r2SCAN + spin-orbit coupling run on H4MgSr (space group Cmc21, orthorhombic), p-type transport finished: maximum PF/τ at 300 K with a Seebeck coefficient of at least 100 μV/K in magnitude = 3.8 ×10¹⁰ W/(m K² s), maximum PF/τ at 600 K with a Seebeck coefficient of at least 100 μV/K in magnitude = 20 ×10¹⁰ W/(m K² s)
HSE06 + spin-orbit coupling run on Cd2Sn2SbAs3 (space group C2), electrons finished: maximum PF/τ at 600 K with a Seebeck coefficient of at least 100 μV/K in magnitude = 1.4 ×10¹⁰ W/(m K² s), maximum PF/τ at 900 K with a Seebeck coefficient of at least 100 μV/K in magnitude = 3.1 ×10¹⁰ W/(m K² s)
r2SCAN + spin-orbit coupling run on akermanite dicalcium magnesium disilicate, p-type transport finished: (PF/τ)_max (300 K) = 22 ×10¹⁰ W/(m K² s), (PF/τ)_max (600 K) = 33 ×10¹⁰ W/(m K² s), (PF/τ)_max (900 K) = 35 ×10¹⁰ W/(m K² s)
r2SCAN + spin-orbit coupling run on ZnB4O7 (space group Cmcm), electrons finished: maximum PF/τ at 900 K with a Seebeck coefficient of at least 100 μV/K in magnitude = 18 ×10¹⁰ W/(m K² s)
r2SCAN + spin-orbit coupling run on Ga5La3O14Pt (space group P321, trigonal), electron carriers (remark: The electrons are so heavy that they may hop rather than move in bands, which the calculation assumes) finished: (PF/τ)_max (300 K) = 6.9 ×10¹⁰ W/(m K² s), (PF/τ)_max (600 K) = 11 ×10¹⁰ W/(m K² s), (PF/τ)_max (900 K) = 12 ×10¹⁰ W/(m K² s)
HSE06 + spin-orbit coupling run on BiF8Sb (space group P21/m, monoclinic), electron carriers finished: (PF/τ)_max (300 K) = 4.2 ×10¹⁰ W/(m K² s), (PF/τ)_max (600 K) = 11 ×10¹⁰ W/(m K² s), (PF/τ)_max (900 K) = 18 ×10¹⁰ W/(m K² s)
HSE06 + spin-orbit coupling run on wurtzite zinc(II) selenide (space group P63mc, hexagonal), p-type transport finished: (PF/τ)_max (300 K) = 5.6 ×10¹⁰ W/(m K² s), (PF/τ)_max (600 K) = 16 ×10¹⁰ W/(m K² s), (PF/τ)_max (900 K) = 34 ×10¹⁰ W/(m K² s)
HSE06 + spin-orbit coupling run on FO4RhS (space group P-1, triclinic), p-type transport finished: (PF/τ)_max (300 K) = 14 ×10¹⁰ W/(m K² s), (PF/τ)_max (600 K) = 21 ×10¹⁰ W/(m K² s), (PF/τ)_max (900 K) = 25 ×10¹⁰ W/(m K² s)
HSE06 + spin-orbit coupling run on Mg2OS (space group Pmmn), electrons finished: maximum PF/τ at 900 K with a Seebeck coefficient of at least 100 μV/K in magnitude = 35 ×10¹⁰ W/(m K² s)
r2SCAN + spin-orbit coupling run on Ca2S5Sb2 (space group P21/c, monoclinic), electron carriers finished: (PF/τ)_max (300 K) = 19 ×10¹⁰ W/(m K² s), (PF/τ)_max (600 K) = 29 ×10¹⁰ W/(m K² s), (PF/τ)_max (900 K) = 35 ×10¹⁰ W/(m K² s)
HSE06 + spin-orbit coupling run on AuNaO8S2 (space group P21/c, monoclinic), p-type transport (remark: The holes are so heavy that they may hop rather than move in bands, which the calculation assumes) finished: (PF/τ)_max (300 K) = 8.6 ×10¹⁰ W/(m K² s), (PF/τ)_max (600 K) = 9.4 ×10¹⁰ W/(m K² s), (PF/τ)_max (900 K) = 10 ×10¹⁰ W/(m K² s)
HSE06 + spin-orbit coupling run on Ag2BaGeS3Se (space group Cm, monoclinic), p-type transport finished: maximum PF/τ at 300 K with a Seebeck coefficient of at least 100 μV/K in magnitude = 3.0 ×10¹⁰ W/(m K² s), maximum PF/τ at 600 K with a Seebeck coefficient of at least 100 μV/K in magnitude = 8.4 ×10¹⁰ W/(m K² s), maximum PF/τ at 900 K with a Seebeck coefficient of at least 100 μV/K in magnitude = 18 ×10¹⁰ W/(m K² s)